Calculated properties

crystal; space group; case; theory; remark; conduction-band effective mass [m0]
Pr3(BO3)2Cl3; #176; -; r2SCAN meta-GGA; -; 5.10
C7H2BrF4NO; #2; -; r2SCAN+rVV10; -; 5.30
AgNb2F11; #72; -; r2SCAN meta-GGA; -; 7.20
Li3AuS2; #72; -; r2SCAN meta-GGA; -; 0.43
C12H16FeN2O8; #2; -; r2SCAN+rVV10; -; 5.20
Rb2Pt3USe6; #69; -; r2SCAN+rVV10; -; 2.00
CsK2RhO4; #121; -; r2SCAN meta-GGA; -; 7.00
Rb3PaPu3Se8; R-3m; -; r2SCAN+rVV10; -; 44.00
platinum pernitride (PtN2); #205; [001] axis strained uniaxially by +0.5%; HSE06 hybrid DFT; -; 0.64
Cu2CoGeSe4; #121; -; r2SCAN meta-GGA; -; 1.70
PtSnO4; I41md; -; r2SCAN meta-GGA; -; 0.52
PbHg2ZnSe4; #6; -; DFT (PBEsol); -; 0.22
K4RuO5; #5; -; r2SCAN meta-GGA; -; 15.00
RbAgMnSe2; #67; -; r2SCAN+rVV10; -; 0.59
C18H10Cl4N2; #2; -; r2SCAN+rVV10; -; 3.00
CaSc2Po4; #10; -; r2SCAN+rVV10; -; 0.47
CGa4Cl6O; R3m; -; r2SCAN+D3(BJ); -; 1.24
NaFeO2; P41212; -; r2SCAN+U; -; 11.00
cadmium silicon phosphide chalcopyrite; -; -; r2SCAN meta-GGA; -; 0.34
LiAg2Bi3S6; #12; -; r2SCAN meta-GGA; -; 0.28
Sr3Sn2O5S2; I4/mmm; -; r2SCAN+rVV10, without spin-orbit coupling, over all directions; -; 0.27
InGa2CrS6; #15; -; r2SCAN meta-GGA; -; 2.10
calcium hydride iodide (CaHI); #129; -; r2SCAN+rVV10; -; 0.53
Rb2NiBr5; #107; -; r2SCAN meta-GGA; -; 2.10
BaY2ZnO5; Pnma; -; r2SCAN meta-GGA; -; 1.20
CsRbInBr5; Pmmm; -; DFT (PBEsol); -; 0.45
ordered K0.5Rb1.5LiBi; #6; -; DFT (PBEsol); -; 0.10
Ba2RuInO6; #225; -; DFT (PBEsol); "not the ground state; doubtful: the gap is so narrow that the bands may be inverted"; 1.41
MgMoN2; P63/mmc; +3% biaxial strain in the (0001) plane; DFT-LDA; doubtful: the gap is so narrow that the bands may be inverted; 0.55
La3Ga2CrO9; #164; -; r2SCAN+U; -; 0.66
ordered In0.75Al0.125Ga0.125P; #38; -; r2SCAN meta-GGA; -; 0.10
Ca3Rh2(SeO3)6; R-3c; -; r2SCAN meta-GGA; -; 4.20